DFT results

Formula & Space group & Case & Method & Result \\
\hline
Pd6PtAg & Fm-3m & - & DFT-r2SCAN & energy above the hull (EAH) 0.0 meV/atom; E_coh per atom 4.18 eV per atom; density of states at the Fermi energy 1.37 per eV per atom; unrenormalised electronic heat capacity coefficient 25.92 mJ/(mol K²); density 12.83 g/cc; formation energy with SOC -0.039 eV per atom \\
Li2MgIn & Fm-3m & - & DFT-r2SCAN & energy above the hull (EAH) 23 meV/atom; E_coh per atom 2.09 eV per atom; density of states at the Fermi energy 0.29 per eV per atom; unrenormalised electronic heat capacity coefficient 2.72 mJ/(mol K²); density 3.42 g/cc \\
MnFe3 & Imm2 & - & DFT-r2SCAN & energy above the hull (EAH) 157 meV/atom; E_coh per atom 4.15 eV per atom; density of states at the Fermi energy 0.62 per eV per atom; unrenormalised electronic heat capacity coefficient 5.84 mJ/(mol K²); density 7.19 g/cc \\
BaFe2H6 & P6/mmm & - & DFT-r2SCAN & energy above the hull (EAH) 10 meV/atom; E_coh per atom 3.08 eV per atom; density of states at the Fermi energy 0.16 per eV per atom; unrenormalised electronic heat capacity coefficient 3.33 mJ/(mol K²); density 4.57 g/cc \\
Ca3Au2Sn4 & C2/m & - & DFT-r2SCAN & energy above the hull (EAH) 86 meV/atom; E_coh per atom 3.54 eV per atom; density of states at the Fermi energy 0.39 per eV per atom; unrenormalised electronic heat capacity coefficient 8.19 mJ/(mol K²); density 7.18 g/cc; formation energy with SOC -0.639 eV per atom \\
Pd2Ni & I4/mmm & - & PBEsol+DMFT & Sommerfeld coefficient γ 32.46 mJ/(mol K²) \\
SrZn2Sn2 & I4/mmm & - & DFT-r2SCAN & energy above the hull (EAH) 25 meV/atom; E_coh per atom 2.63 eV per atom; density of states at the Fermi energy 0.22 per eV per atom; unrenormalised electronic heat capacity coefficient 2.60 mJ/(mol K²); density 6.25 g/cc; formation energy with SOC -0.375 eV per atom \\
Al2SeS2 & C2/m & - & r²SCAN+rVV10 & phonon contribution to the entropy (T = 50 K) 12.0 J/(mol K); phonon contribution to the entropy (T = 100 K) 38.5 J/(mol K); phonon contribution to the entropy (T = 200 K) 90.5 J/(mol K); phonon contribution to the entropy (T = 298 K) 131.0 J/(mol K); phonon contribution to the entropy (T = 600 K) 211.5 J/(mol K); phonon contribution to the entropy (T = 1000 K) 273.5 J/(mol K) \\
W2MoMn5B2 & P4/mbm & - & DFT-r2SCAN & energy above the hull (EAH) 171 meV/atom; E_coh per atom 5.07 eV per atom; density of states at the Fermi energy 0.58 per eV per atom; unrenormalised electronic heat capacity coefficient 13.6 mJ/(mol K²); density 10.99 g/cc; formation energy with SOC -0.055 eV per atom \\
gamma′-TiCo3 & - & +2.4% biaxial strain in the (110) plane & PBEsol+DMFT & Sommerfeld coefficient γ 26.980 mJ/(mol K²) \\
CaCoF6 & R-3 & - & r²SCAN+U & phonon contribution to the entropy (T = 50 K) 21.6 J/(mol K); phonon contribution to the entropy (T = 100 K) 58.4 J/(mol K); phonon contribution to the entropy (T = 200 K) 130.4 J/(mol K); phonon contribution to the entropy (T = 298 K) 188.8 J/(mol K); phonon contribution to the entropy (T = 600 K) 312.0 J/(mol K); phonon contribution to the entropy (T = 1000 K) 410.4 J/(mol K) \\
In-alloyed Pd3Ga7 (In site fraction 4/14 on the Ga sublattice) & - & - & DFT-r2SCAN & ΔV/V on formation from the elements -6.10 %; ΔHf -0.421 eV/atom; E(compound) − E(competing phases) 0.012 eV/atom \\
Ag6PtF12 & R-3 & - & DFT-r2SCAN & energy above the hull (EAH) 0.0 meV/atom; E_coh per atom 3.12 eV per atom; density of states at the Fermi energy 0.39 per eV per atom; unrenormalised electronic heat capacity coefficient 17.7 mJ/(mol K²); density 6.28 g/cc; formation energy with SOC -1.365 eV per atom \\
Y5AuTe4 & I4/m & - & r²SCAN+rVV10 & energy above the hull (EAH) 21 meV/atom; E_coh per atom 5.01 eV per atom; density of states at the Fermi energy 0.28 per eV per atom; unrenormalised electronic heat capacity coefficient 6.7 mJ/(mol K²); density 6.70 g/cc; formation energy with SOC -1.464 eV per atom \\
ordered VSe1.5Te0.5 & R3m & - & PBEsol+DMFT & Sommerfeld coefficient γ 19.305 mJ/(mol K²) \\
LiTaCoAl & F-43m & (1 1 0) facet, 4.2 Å film & PBEsol+DMFT & Sommerfeld coefficient γ 14.264 mJ/(mol K²) \\